DFT results

1. Ti3MnCo4 (space group R-3m), (01-15) surface: DFT-r2SCAN surface energy 2.6 J/m²
2. tetragonal Nb<sub>5</sub>Re<sub>2</sub>Os (space group I4/mmm), (312) facet: DFT-r2SCAN surface energy 3.1 J/m²
3. ω-hafnium, (11-22) facet: DFT-r2SCAN surface energy 2.0 J/m²
4. niocalite Ca<sub>7</sub>NbSi<sub>4</sub>O<sub>17</sub>F, (010) facet, terminated by half a plane of O, with O, 2 O (out of 3 O), half a plane of O and Si beneath: DFT-r2SCAN surface energy 1.5 J/m²